{"compound": "As2O2BrI", "space_group": "P4mm, No. 99", "method": "PBE+D3", "cell volume [Å³]": 117.5, "number of atoms in the cell": 6}